Calculated properties

TiNbMo3Al [Amm2] by BEEF-vdW → conventional cell volume (Z = 2) 193.1 Å³, volume per atom 16.09 Å³
monoclinic Hf<sub>4</sub>AlGaN<sub>2</sub> [P2/m] by DFT-PBEsol → unit cell volume 122.0 Å³, number of formula units Z 1
rhombohedral Ba<sub>2</sub>AuP [R-3m] by DFT (r2SCAN) → unit-cell volume (hexagonal axes) 441.7 Å³, number of formula units Z 3
tetragonal Cu<sub>5</sub>PtNi<sub>2</sub> [I4/mmm] by DFT (r2SCAN) → unit-cell volume 187.2 Å³, number of atoms in the cell 16, volume per atom 11.70 Å³
trigonal SnZnS<sub>2</sub> [P-3m1] by TM → volume of the unit cell (Z = 1) 78.98 Å³, volume per atom 19.75 Å³
rhombohedral ZnNi<sub>2</sub>WO<sub>6</sub> [R3] by DFT (r2SCAN) → conventional cell volume (hexagonal axes) 309.6 Å³, number of formula units Z 3
SmSbTe [P4/nmm] by DFT-PBEsol → cell volume V (Z = 2) 168.1 Å³
monoclinic ZrMoS<sub>4</sub> [Pm] by rVV10 → cell volume V (6 atoms) 121.6 Å³, volume per atom 20.27 Å³
Sc2OI3 [C2/m] by r²SCAN+rVV10 → unit cell volume (24 atoms) 693.6 Å³
monoclinic Ba<sub>2</sub>ZnIn<sub>3</sub> [Cm] by PET-MAD-S 1.6 (machine-learned potential) → unit cell volume (Z = 2) 366.3 Å³, volume per atom 30.53 Å³
cubic vanadium [Fd-3m] by DFT (r2SCAN) → cell volume V 326.4 Å³, number of atoms in the cell 24
orthorhombic TaPt<sub>5</sub> [Cmmm] by r²SCAN+SOC → cell volume V 186.2 Å³, number of atoms in the cell 12, volume per atom 15.52 Å³
hexagonal SrAu<sub>3</sub>Al<sub>2</sub> [P6/mmm] by PBEsol+D3(BJ) → cell volume (Z = 1) 115.3 Å³, volume per atom 19.21 Å³
hexagonal CaScTl [P6<sub>3</sub>/mmc] by DFT (r2SCAN) → unit cell volume (Z = 2) 158.2 Å³, volume per atom 26.37 Å³
tetragonal PbTi<sub>2</sub>SnO<sub>6</sub> [P4/mmm] by DFT-PBEsol → unit-cell volume 119.7 Å³, number of formula units Z 1, volume per atom 11.97 Å³
monoclinic BaB<sub>2</sub>O<sub>2</sub>(OH)<sub>2</sub> [C2/m] by DFT (r2SCAN) → unit-cell volume (Z = 2) 221.8 Å³
orthorhombic Ag<sub>2</sub>CuSb [Pmm2] by SevenNet-l3i5 (machine-learned potential) → cell volume V 147.8 Å³, number of atoms in the cell 8
hexagonal Na<sub>6</sub>WP<sub>4</sub> [P6<sub>3</sub>mc] by DFT (r2SCAN) → unit cell volume 514.1 Å³, number of atoms in the cell 22
scheelite-type strontium molybdate by DFT-PBEsol → cell volume V (24 atoms) 344.5 Å³
tetragonal Cu<sub>2</sub>ZnO<sub>4</sub> [I4<sub>1</sub>/amd] by DFT-PBEsol → volume of the conventional unit cell 305.6 Å³, number of formula units Z 4
CaCo2Ge2 [I4/mmm] by r²SCAN+rVV10 → unit cell volume (Z = 2) 157.4 Å³
tetragonal scandium arsenate [I-4] by DFT-PBE → conventional cell volume 277.2 Å³, number of atoms in the cell 12, volume per atom 23.10 Å³
Rh3PbGe2 [P21/c] by DFT (r2SCAN) → volume of the unit cell 806.9 Å³, number of formula units Z 8, volume per atom 16.81 Å³
tetragonal Cs<sub>2</sub>CdSnTe<sub>4</sub> [I-42m] by r²SCAN+rVV10 → conventional cell volume (16 atoms) 621.0 Å³
orthorhombic MgSnO<sub>2</sub> [Ama2] by SevenNet-l3i5 (machine-learned potential) → volume of the unit cell 581.1 Å³, number of formula units Z 8, volume per atom 18.16 Å³
sinoite (disilicon dinitride oxide) by optB86b-vdW → unit cell volume 239.2 Å³, number of atoms in the cell 20, volume per atom 11.96 Å³
tetragonal MnCu [P4/nmm] by r²SCAN+rVV10 → unit cell volume (Z = 2) 50.92 Å³
rhombohedral CaZrN<sub>2</sub> [R-3m] by r²SCAN+rVV10 → unit cell volume (hexagonal axes, Z = 3) 159.0 Å³, volume per atom 13.25 Å³
cubic potassium cuprate(III) [Fd-3m] by r²SCAN+U → volume of the unit cell (Z = 16) 770.6 Å³, volume per atom 12.04 Å³
monoclinic PdCu<sub>3</sub>As [P2<sub>1</sub>/m] by DFT (r2SCAN) → unit-cell volume (Z = 2) 133.3 Å³, volume per atom 13.33 Å³
L12 TiZn<sub>3</sub> [Pm-3m] by DFT (r2SCAN) → unit-cell volume (Z = 1) 58.32 Å³
tetragonal CdHgS<sub>2</sub> [P-4m2] by Stillinger-Weber (force field) → unit cell volume 99.93 Å³, number of formula units Z 1